## Cd3 Se2 Te2 Zn1 in C2
PBEsol results
v_t (polycrystal): 1.726 km s⁻¹
elastic Debye temperature θ_D: 187.5 K

## Ba2 Ge1 Se6 Si1 in C2
HISS results
v_t (polycrystal): 1.415 km s⁻¹
elastic Debye temperature θ_D: 153.1 K

## hcp iridium
r2SCAN results
v_t (polycrystal): 2.629 km s⁻¹
elastic Debye temperature θ_D: 360.6 K
measured: Ir (A1, Fm-3m): Debye temperature 425 K; Ir (Fm-3m): transverse speed of sound 3042 m/s, or 3.042 km/s (polycrystal, 293 K)

## In1 N6 Sc1 W2 in Pm
r2SCAN results
v_t (polycrystal): 2.651 km s⁻¹
elastic Debye temperature θ_D: 365.2 K